Simulation summary

1. YAu2(SO4)4 in C2/m: r2SCAN meta-GGA C11 90.9 GPa, C12 24.6 GPa, C13 8.5 GPa, C22 150 GPa, C23 44.2 GPa, C33 84.8 GPa
2. intermetallic CoBi3 in P21/c: r²SCAN+rVV10 C44 14.4 GPa, C55 5.9 GPa, C66 14.2 GPa, C15 3.2 GPa, C25 10.2 GPa, C35 0.3 GPa